Computed values

MgCr5SeS7 (space group No. 160) was studied in r2SCAN, where its cell volume V (hexagonal axes) equals 794.6 Å³, its number of formula units Z equals 3 and its volume per atom equals 18.92 Å³.

Within r2SCAN, L12 FeNi3 (space group Pm-3m) is found to have a cell volume V (Z = 1) of 43.39 Å³.

Within r2SCAN+rVV10, Mg3SbP (space group No. 32) is found to have a cell volume V of 2006 Å³ and a number of atoms in the cell of 80.

ScAl(OH)6 (space group Pc) was studied in r2SCAN+rVV10, where its cell volume V (56 atoms) equals 468.7 Å³ and its volume per atom equals 8.370 Å³.

Within PBEsol, IrRhNi2Al4 (space group R-3m) is found to have a cell volume V (hexagonal axes, Z = 3) of 303.5 Å³ and a volume per atom of 12.65 Å³.

Au2AgIn (space group No. 59) was studied in PBEsol, where its cell volume V equals 142.4 Å³ and its number of atoms in the cell equals 8.

B2 AuTi (space group Pm-3m) was studied in PBE, where its cell volume V (2 atoms) equals 35.06 Å³.

Within r2SCAN+U+rVV10, MnRuO3(SO4) (space group P-3) is found to have a cell volume V of 218.8 Å³ and a number of formula units Z of 2.

Within PBE, LaPdAuSnGe (space group P4/nmm) is found to have a cell volume V of 223.3 Å³ and a number of formula units Z of 2.

Within r2SCAN, Zn2HfO4 (space group No. 227) is found to have a cell volume V (Z = 8) of 649.0 Å³.

Within r2SCAN+rVV10, KNbSe2 (space group No. 194) is found to have a cell volume V (8 atoms) of 180.3 Å³ and a volume per atom of 22.54 Å³.

In2GaAlO6 (space group Cm) was studied in SevenNet-0 (machine-learned potential), where its cell volume V equals 241.9 Å³ and its number of formula units Z equals 2.

Ga3AlN2P2 (space group No. 156) was studied in PBEsol, where its cell volume V (8 atoms) equals 123.8 Å³.

TaOI2 (space group C2/m) was studied in r2SCAN+D4, where its cell volume V (16 atoms) equals 438.2 Å³.

Within r2SCAN, LiTiF4 (space group No. 119) is found to have a cell volume V of 147.5 Å³, a number of atoms in the cell of 12 and a volume per atom of 12.29 Å³.

hexagonal YGaO3 (space group P63cm) was studied in r2SCAN, where its cell volume V equals 369.9 Å³, its number of formula units Z equals 6 and its volume per atom equals 12.33 Å³.

Within r2SCAN, Li4PdGeO6 (space group No. 5) is found to have a cell volume V of 209.0 Å³, a number of atoms in the cell of 24 and a volume per atom of 8.710 Å³.

Within r2SCAN+rVV10, LiSrPo3 (space group P4/nmm) is found to have a cell volume V (Z = 2) of 336.4 Å³.

WAgNi4 (space group No. 216) was studied in HISS, where its cell volume V equals 285.3 Å³, its number of formula units Z equals 4 and its volume per atom equals 11.89 Å³.

Within HSE06+D3, Si4CH3Cl (space group No. 143) is found to have a cell volume V (Z = 1) of 138.3 Å³.

strontium cyanamide (space group No. 166) was studied in AM05, where its cell volume V (hexagonal axes) equals 124.1 Å³ and its number of formula units Z equals 3.

W2ReCo (space group P42/mmc) was studied in r2SCAN, where its cell volume V (8 atoms) equals 115.0 Å³.

Within PBEsol, Al2CS (space group P-4m2) is found to have a cell volume V of 60.72 Å³ and a number of atoms in the cell of 4.

Ba2AgAl (space group No. 160) was studied in HSE06, where its cell volume V (hexagonal axes) equals 521.9 Å³, its number of formula units Z equals 3 and its volume per atom equals 43.49 Å³.

Within r2SCAN, ThIrGa (space group No. 189) is found to have a cell volume V (9 atoms) of 185.0 Å³.

Within r2SCAN, Hf16Ni31HgAl16 (space group No. 8) is found to have a cell volume V of 1786 Å³, a number of atoms in the cell of 128 and a volume per atom of 13.95 Å³.

Within SevenNet-l3i5 (machine-learned potential), L21-TiNi2Al is found to have a cell volume V (Z = 4) of 204.0 Å³.

ScIrS3 (space group No. 62) was studied in r2SCAN, where its cell volume V equals 347.0 Å³ and its number of atoms in the cell equals 20.

Zr4Al3C6 (space group No. 194) was studied in MACE-MPA-0 (machine-learned potential), where its cell volume V equals 323.6 Å³ and its number of formula units Z equals 2.

CoCuAl2 (space group No. 26) was studied in optPBE-vdW, where its cell volume V equals 102.9 Å³ and its number of atoms in the cell equals 8.

rock salt zirconium monophosphide was studied in r2SCAN, where its cell volume V (Z = 4) equals 148.0 Å³.

WMo2S14 (space group No. 149) was studied in HSE06+D3, where its cell volume V (Z = 3) equals 1165 Å³ and its volume per atom equals 22.85 Å³.